DFT results

formula	space group	functional	hydrostatic pressure coefficient of the energy gap [meV/GPa]	theoretical bandgap volume deformation potential α_V [eV]	theoretical volume deformation potential of the minimum direct band gap [eV]	slope of ln(magnetic moment) vs. ln(volume)	modulus of hydrostatic compression [GPa]
AgFe2S3	P21/c, no. 14	r2SCAN	-15.6	0.77	0.77	0.35	49.3